[GGA-PBEsol] cubic Be4 Mn1 Zn1 [F-43m]: cell volume V (Z = 4) = 220.9 Å³
[PET-OMAD-S (machine-learned potential)] tetragonal ordered Sc0.6Al0.4N [I4/mmm]: unit cell volume (20 atoms) = 203.2 Å³